We ran phonons alone in r2SCAN, at 300 K on Li2NiSn2 (space group I41/amd) and found that its r2SCAN electron mean free path at 300 K is 10.0 nm.